| Crystal | Symmetry | Theory | Result |
|---|---|---|---|
| SrGeF$_{2}$I$_{2}$ | R-3m, #166 | rev-vdW-DF2 | unit-cell volume (hexagonal axes, Z = 3) 475.7 Å³; volume per atom 26.43 Å³ |
| MgPd6Ag5 | Cmmm | PET-MAD-S 1.6 (machine-learned potential) | volume of the unit cell (Z = 2) 385.0 Å³; volume per atom 16.04 Å³ |
| Sc$_{4}$Rh$_{3}$Cu | P4/mmm, #123 | r2SCAN | conventional cell volume (8 atoms) 134.1 Å³ |
| Zn$_{2}$HgSbI$_{3}$ | Pm, #6 | PBEsol | volume of the unit cell 257.1 Å³; number of formula units Z 1 |
| Er$_{2}$FeGa$_{8}$ | P4/mmm, #123 | r2SCAN | conventional cell volume 193.6 Å³; number of atoms in the cell 11 |
| Cs$_{4}$HgBi$_{2}$ | C2/m, #12 | r2SCAN+rVV10 | unit cell volume 686.4 Å³; number of atoms in the cell 14; volume per atom 49.03 Å³ |
| LaRhIrGa$_{2}$ | P4/nmm, #129 | r2SCAN | unit cell volume 188.8 Å³; number of atoms in the cell 10 |
| SrPd$_{2}$Au$_{4}$ | I4/mmm, #139 | r2SCAN | volume of the unit cell 268.5 Å³; number of atoms in the cell 14 |
| ZnAl$_{2}$O$_{4}$ | Cmcm, #63 | SevenNet-0 (machine-learned potential) | volume of the unit cell (28 atoms) 251.9 Å³ |
| KMgYN$_{2}$ | P-4m2, #115 | TPSS | cell volume V (5 atoms) 110.2 Å³ |
| CaIrSn | P4/nmm | r2SCAN+rVV10 | conventional cell volume 136.7 Å³; number of atoms in the cell 6 |
| V$_{2}$FeB$_{2}$H | P4/mbm, #127 | r2SCAN | unit cell volume (Z = 2) 96.96 Å³ |
| CsCl-type CsBr | Pm-3m, #221 | r2SCAN+D3(BJ) | unit-cell volume 78.80 Å³; number of formula units Z 1 |
| CoRuP2 | P21/m | PET-OMat-S (machine-learned potential) | volume of the conventional unit cell 101.7 Å³; number of atoms in the cell 8; volume per atom 12.72 Å³ |
| Cu$_{2}$MgSnS$_{4}$ | Pmn2$_{1}$, #31 | r2SCAN+rVV10 | unit cell volume 326.2 Å³; number of formula units Z 2 |
| SrYAgSe3 | Cmcm | MACE-MPA-0 (machine-learned potential) | cell volume V (Z = 4) 624.6 Å³ |